Calculated properties

tetragonal BeLiSi (space group P4/nmm) was studied in DFT-PBEsol, where its cell volume (Z = 2) equals 79.50 Å³.

chalcopyrite CuAlSe2 (space group I-42d) was studied in PET-OMat-S (machine-learned potential), where its volume of the conventional unit cell equals 354.6 Å³, its number of atoms in the cell equals 16 and its volume per atom equals 22.16 Å³.

tetragonal Co4Ir (space group I4/mmm) was studied in DFT-PBEsol, where its unit cell volume (Z = 2) equals 112.2 Å³.

CaGeN2 (space group I-42d) was studied in DFT-r2SCAN, where its unit cell volume equals 210.2 Å³ and its number of atoms in the cell equals 16.

B19 IrW was studied in AM05, where its unit cell volume (Z = 2) equals 58.20 Å³.

Within r2SCAN+rVV10, monoclinic Ge2Te3 (space group C2/m) is found to have a unit cell volume (Z = 4) of 708.8 Å³ and a volume per atom of 35.44 Å³.

Within r2SCAN+D3(BJ), monoclinic LuYLaF3Br6 (space group Cm) is found to have a volume of the unit cell (24 atoms) of 703.0 Å³.

Within DFT-r2SCAN, monoclinic ZrO2 (zirconia) (space group P2_1/m) is found to have a unit cell volume (6 atoms) of 70.92 Å³.

Nb4B2SnAs (space group P-6m2) was studied in DFT-PBEsol, where its unit cell volume equals 122.6 Å³, its number of formula units Z equals 1 and its volume per atom equals 15.33 Å³.

Within r2SCAN+rVV10, AgSn2Bi3 (space group P4/mmm) is found to have a unit cell volume of 179.9 Å³ and a number of atoms in the cell of 6.

rhombohedral Ca2NF (calcium nitride fluoride) (space group R-3m) was studied in DFT-r2SCAN, where its unit cell volume (hexagonal axes, Z = 3) equals 183.5 Å³.

Within DFT-r2SCAN, orthorhombic Pd4Co13B2 (space group Cmmm) is found to have a volume of the unit cell of 436.2 Å³ and a number of formula units Z of 2.